Calculations on BaCeMnN4 in P21/m with r2SCAN yield a magnetic moment per atom of 0.14 μB/atom.
Calculations on monoclinic UMoO₆ in No. 14 with Boltzmann equation in the hybrid HSE06 (remark: relaxed again to a b axis 9% longer than its try's) yield a wave-like tunneling fraction of κ_L at 300 K from the Boltzmann transport equation with HSE06 of 53.39 %, a lattice thermal conductivity anisotropy ratio κ_max/κ_min at 300 K (BTE, HSE06) of 2.27, a lowest principal lattice thermal conductivity κ_lat at T = 300 K with the HSE06 hybrid functional of 0.442 W/(m K), an average phonon linewidth as a percentage of frequency at 300 K from a BTE calculation at the HSE06 level of 7.02 % and an average κ_L at 300 K (HSE06, BTE) of 0.72 W/(m K).
Calculations on tetragonal CaAg₂Se₄ in No. 88 (at 1 GPa) with r2SCAN yield a density of states N(E) averaged over approximately E_F ± 0.4 eV of 0.287 states/eV per atom.
With r2SCAN, we obtain for Cr3Si-type Mo₃Sn an EPC constant λ of 0.48, a partial λ of the lowest three phonon branches relative to λ_tot of 14 %, a SC transition temperature (Tc) of 1.3 K, an anisotropic T_c of 1.4 K, a Tc (McMillan) of 1.4 K and a critical temperature T_c estimated with the Allen–Dynes equation of 1.4 K.
Calculations on FeSc2S4 in Fd-3m with r2SCAN yield a D_calc of 3.14 g/cm³.
With r²SCAN with HSE06 band edges, we obtain for the point defect N(O) in monoclinic AgZnPO₄ in No. 4 (site 2a at 0.23 0.17 0.68) (remark: further charges may be stable) a charge-state transition level (0/−1) referenced to the VBM of 2.25 eV and a charge-state transition level (0/−1) under the CBM of 1.64 eV.
Calculations on orthorhombic BiCd₂O₂(PO₄) in No. 36 with HSE06 yield a calculated E_g^dir of 4.21 eV, a calculated band-gap energy (incl. SOC) of 3.96 eV and a calculated minimum vertical band gap in the presence of SOC of 4.02 eV.
Calculations on monoclinic Cu₆Zn₃Ge in No. 11 with r2SCAN yield a N(E_F) of 0.25 per eV per atom.
With r²SCAN+rVV10, we obtain for the orthorhombic SrN₆(011)/orthorhombic InOF(101) interface an ideal work of separation (W_sep) of 0.890 J m-2, a shortest distance across the interface of 2.28 Å and an interface dipole (ID) of -0.175 eV.
Calculations on the (100) surface of TaPd in P4/nmm (4.9 Å film) with MS1 yield an electron work function of 4.09 eV.
With r²SCAN+U, we obtain for monoclinic Li₅Co₃O₈ in No. 12 an electron mass parallel to the b-axis of 13 m₀.
With r2SCAN, we obtain for trigonal Ni₃Ga₂Al in No. 164 a cell volume per atom of 11.8 Å³ per atom.